First-principles data

Task: estimate the r2SCAN result for monoclinic BeGeAsP (#9).
Answer: isochoric heat capacity (50 K) 14.4 J/(mol K), isochoric heat capacity (100 K) 38.0 J/(mol K), isochoric heat capacity (200 K) 67.6 J/(mol K), isochoric heat capacity (298 K) 81.6 J/(mol K), isochoric heat capacity (600 K) 94.4 J/(mol K) and isochoric heat capacity (1000 K) 98.0 J/(mol K)

Q: What does r2SCAN give for tetragonal CaAu2Ge2 (#139)?
A: The isochoric heat capacity (50 K) is 62.0 J/(mol K), the isochoric heat capacity (100 K) is 97.5 J/(mol K), the isochoric heat capacity (200 K) is 116.5 J/(mol K), the isochoric heat capacity (298 K) is 121.0 J/(mol K), the isochoric heat capacity (600 K) is 123.5 J/(mol K) and the isochoric heat capacity (1000 K) is 124.5 J/(mol K).